{"formula": "Nd2MnReSn2", "sg": "P-4m2", "xc": "r²SCAN", "remark": "doubtful", "cell volume (6 atoms) [Å³]": 147.6}
{"formula": "LaIn3", "sg": "Pm-3m", "xc": "RPBE", "cell volume (Z = 1) [Å³]": 114.4}
{"formula": "B2S2O9", "sg": "C2, No. 5", "xc": "r²SCAN+D3(BJ)", "cell volume [Å³]": 272.1, "number of formula units Z": 2}
{"formula": "ordered CdTe0.5S0.5", "sg": "P-4m2, No. 115", "xc": "GGA-PBE", "cell volume [Å³]": 123.6, "number of atoms in the cell": 4}
{"formula": "TaNbO5", "sg": "I4mm", "xc": "r²SCAN", "cell volume (14 atoms) [Å³]": 263.4}
{"formula": "AgCaGe", "sg": "P-62m, No. 189", "xc": "GGA-PBE", "cell volume [Å³]": 197.4, "number of atoms in the cell": 9}
{"formula": "InTi2C MAX phase", "xc": "GGA-PBEsol", "cell volume (8 atoms) [Å³]": 117.3, "volume per atom [Å³]": 14.67}
{"formula": "TaTiSi4", "sg": "P2_1/m, No. 11", "xc": "GGA-PBE", "cell volume [Å³]": 177.3, "number of atoms in the cell": 12}
{"formula": "Sc2Zn3Ge", "sg": "R-3m", "xc": "GGA-PBEsol", "cell volume (hexagonal axes) [Å³]": 294.0, "number of formula units Z": 3}
{"formula": "Ag2Pt5Zr", "sg": "I4/mmm, No. 139", "xc": "OFR2", "cell volume [Å³]": 256.1, "number of atoms in the cell": 16}
{"formula": "NiZnBaF7", "sg": "P2_1/c, No. 14", "xc": "r²SCAN+U", "cell volume (40 atoms) [Å³]": 508.8}
{"formula": "SnAgAu2", "sg": "P-6m2, No. 187", "xc": "MACE-MPA-0 (machine-learned potential)", "cell volume (Z = 1) [Å³]": 90.65}
{"formula": "Nb8Ta3", "sg": "C2/m, No. 12", "xc": "r²SCAN", "cell volume [Å³]": 396.4, "number of atoms in the cell": 22}
{"formula": "Ca2Al3Ga5", "sg": "C222", "xc": "GGA-PBEsol", "cell volume [Å³]": 389.9, "number of formula units Z": 2, "volume per atom [Å³]": 19.50}
{"formula": "LiBr", "sg": "P63/mmc", "xc": "PBE+D3(BJ)", "cell volume (4 atoms) [Å³]": 79.04, "volume per atom [Å³]": 19.76}
{"formula": "Bi2CdBa2", "sg": "Cmc2_1, No. 36", "xc": "HSE", "cell volume [Å³]": 804.7, "number of atoms in the cell": 20, "volume per atom [Å³]": 40.23}